Computed values

DFT-r2SCAN run on monoclinic ZnGaAl3 (P21/m, No. 11) finished: magnitude of CQ(Ga) = 8.49 MHz, highest NQR transition frequency for Ga = 4.25 MHz
DFT-r2SCAN run on ScTaNi2Pt4 (Pmm2) finished: magnitude of CQ(Ta) = 511 MHz, highest NQR transition frequency for Ta = 106 MHz
DFT-r2SCAN run on Mg2Pd5Cu (Pbam) finished: magnitude of CQ(Cu) = 2.60 MHz, highest NQR transition frequency for Cu = 1.49 MHz
r²SCAN+rVV10 run on Pb(OH)Cl (C2/m) finished: magnitude of CQ(Cl) = 7.54 MHz, highest NQR transition frequency for Cl = 4.03 MHz
r²SCAN+rVV10 run on monoclinic K6H2I3Br (C2/m, No. 12) finished: magnitude of CQ(Br) = 32.1 MHz, highest NQR transition frequency for Br = 16.0 MHz
DFT-r2SCAN run on tetragonal YSc2AlO (P4/mmm, No. 123) finished: magnitude of CQ(O) = 0.312 MHz, highest NQR transition frequency for O = 0.094 MHz
r²SCAN+U run on orthorhombic GaVO3 (Pnma, No. 62) finished: magnitude of CQ(V) = 5.81 MHz, highest NQR transition frequency for V = 1.18 MHz
DFT-r2SCAN run on Rb3SrMg2F9 (P-3m1) finished: magnitude of CQ(Mg) = 0.651 MHz, highest NQR transition frequency for Mg = 0.195 MHz
r²SCAN+rVV10 run on triclinic Li2HgGa2I6 (P-1, No. 2) finished: magnitude of CQ(Ga) = 39.0 MHz, highest NQR transition frequency for Ga = 19.9 MHz
DFT-r2SCAN run on Hf2Pd2AlSb (I-42d) finished: magnitude of CQ(Al) = 0.895 MHz, highest NQR transition frequency for Al = 0.269 MHz, Vzz at the Sb nucleus = 1.87 ×10²¹ V/m², (Vxx − Vyy)/Vzz at the Sb site = 0.00, magnitude of CQ(Sb) = 24.6 MHz, highest NQR transition frequency for Sb = 7.37 MHz
r²SCAN+rVV10 run on monoclinic KNaTlI3 (P21/m, No. 11) finished: magnitude of CQ(Na) = 0.387 MHz, highest NQR transition frequency for Na = 0.201 MHz, Vzz at the Tl nucleus = 6.75 ×10²¹ V/m², (Vxx − Vyy)/Vzz at the Tl site = 0.00
DFT-r2SCAN run on orthorhombic TaRuRhIr (Pmmm, No. 47) finished: magnitude of CQ(Ta) = 204 MHz, highest NQR transition frequency for Ta = 40.1 MHz
DFT-r2SCAN run on rhombohedral Mg2Rh3In2 (R-3m, No. 166) finished: magnitude of CQ(In) = 221 MHz, highest NQR transition frequency for In = 36.8 MHz
r²SCAN+rVV10 run on RbBe2ScCl8 (R-3) finished: magnitude of CQ(Be) = 0.474 MHz, highest NQR transition frequency for Be = 0.237 MHz, Vzz at the Sc nucleus = -0.35 ×10²¹ V/m², (Vxx − Vyy)/Vzz at the Sc site = 0.00, magnitude of CQ(Sc) = 1.86 MHz, highest NQR transition frequency for Sc = 0.398 MHz
r²SCAN+U+rVV10 run on triclinic KCrSn2Cl8 (P-1, No. 2) finished: magnitude of CQ(Cr) = 10.6 MHz, highest NQR transition frequency for Cr = 5.32 MHz, Vzz at the Sn nucleus = -8.88 ×10²¹ V/m², (Vxx − Vyy)/Vzz at the Sn site = 0.25
DFT-r2SCAN run on rhombohedral ZnAl (R-3m, No. 166) finished: magnitude of CQ(Al) = 0.883 MHz, highest NQR transition frequency for Al = 0.265 MHz
DFT-r2SCAN run on hexagonal BiTi4N2S (P-6m2, No. 187) finished: magnitude of CQ(N) = 0.130 MHz, highest NQR transition frequency for N = 0.098 MHz, Vzz at the S nucleus = 2.61 ×10²¹ V/m², (Vxx − Vyy)/Vzz at the S site = 0.00, magnitude of CQ(S) = 4.39 MHz, highest NQR transition frequency for S = 2.19 MHz
DFT-r2SCAN run on monoclinic Sc2HfZn8 (C2/m, No. 12) finished: magnitude of CQ(Hf) = 1427 MHz, highest NQR transition frequency for Hf = 297 MHz
r²SCAN+rVV10 run on NaBa4Sb3O (I4/mcm) finished: magnitude of CQ(Ba) = 49.6 MHz, highest NQR transition frequency for Ba = 28.5 MHz, Vzz at the O nucleus = -0.28 ×10²¹ V/m², (Vxx − Vyy)/Vzz at the O site = 0.00, magnitude of CQ(O) = 0.176 MHz, highest NQR transition frequency for O = 0.053 MHz
r²SCAN+rVV10 run on monoclinic Cs2Sn3Sb2S10 (P21/c, No. 14) finished: magnitude of CQ(Sb) = 353 MHz, highest NQR transition frequency for Sb = 104 MHz
DFT-r2SCAN run on tetragonal MgInAlO4 (P4122, No. 91) finished: magnitude of CQ(In) = 59.6 MHz, highest NQR transition frequency for In = 9.42 MHz, Vzz at the Al nucleus = -0.45 ×10²¹ V/m², (Vxx − Vyy)/Vzz at the Al site = 0.48, magnitude of CQ(Al) = 1.58 MHz, highest NQR transition frequency for Al = 0.456 MHz
DFT-r2SCAN run on tetragonal Ir2MnAl (P4/mmm, No. 123) finished: magnitude of CQ(Al) = 1.74 MHz, highest NQR transition frequency for Al = 0.520 MHz
DFT-r2SCAN run on hexagonal Ni3InGe2 (P6/mmm, No. 191) finished: magnitude of CQ(In) = 725 MHz, highest NQR transition frequency for In = 121 MHz, Vzz at the Ge nucleus = -14.9 ×10²¹ V/m², (Vxx − Vyy)/Vzz at the Ge site = 0.00, magnitude of CQ(Ge) = 70.4 MHz, highest NQR transition frequency for Ge = 11.7 MHz
DFT-r2SCAN run on Ti2CuSn (P4/mmm) finished: magnitude of CQ(Cu) = 26.4 MHz, highest NQR transition frequency for Cu = 13.2 MHz, Vzz at the Sn nucleus = -12.0 ×10²¹ V/m², (Vxx − Vyy)/Vzz at the Sn site = 0.00